PBE predicts that CrN (space group I4/mmm) has a volume of the unit cell (4 atoms) of 35.50 Å³.
PBEsol gives Ba₂LaPt₃Sn₃ (space group R32) a unit cell volume (hexagonal axes, 27 atoms) of 723.6 Å³.
PBEsol predicts that VTaCP (space group P-6m2) has a unit-cell volume (4 atoms) of 60.55 Å³.
PET-OMAD-S (machine-learned potential) predicts that Ge₃Sn (space group P4̄m2) has a conventional cell volume of 102.5 Å³ and a number of atoms in the cell of 4.